Computed values

Calculations on EuRu(PO4)2 (C2/m) with r2SCAN yield a magnetic moment per atom of 0.00 Bohr magnetons per atom.

Calculations on D019 WCo3 (P63/mmc) (-3% biaxial strain in the (10-10) plane) with PBEsol+SOC yield a magnetic moment per atom of 0.16 Bohr magnetons per atom.